First-principles data

HSE06 predicts that Sr3LaCr2O8 in Amm2, orthorhombic has a calculated least direct gap of 1.98 eV.

HSE06 predicts that Zn2InTeO6 in C2/c, monoclinic has a calculated least direct gap of 1.19 eV.

r2SCAN predicts that GeO2 (germania) in I41/amd, tetragonal has a calculated least direct gap of 3.90 eV. As measured, GeO2 (rutile, P42/mnm) has a band gap of 4.68 eV.

HSE06 predicts that HfNH in F-43m has a calculated least direct gap of 3.31 eV, a calculated band gap with spin-orbit coupling of 3.02 eV and a calculated least direct gap with spin-orbit coupling of 3.22 eV.